PBEsol on HSE06 bands + SOC run on KYS2 [R-3m] finished: directionally averaged electron mobility at 300 K = 35.77 cm²/(V s), μ_e,ab (300 K) = 39.29 cm²/(V s), μ_e along c at 300 K = 28.74 cm²/(V s), directionally averaged electron mobility in the plane of the applied strain at T = 300 K = 39.29 cm²/(V s), mobility of electrons along the normal to the strained plane at T = 300 K = 28.74 cm²/(V s)